DFT results

In$_4$AuIrBa$_2$ [#38]; PET-OMat-S (machine-learned potential); cell volume (Z = 2) 451.4 Å³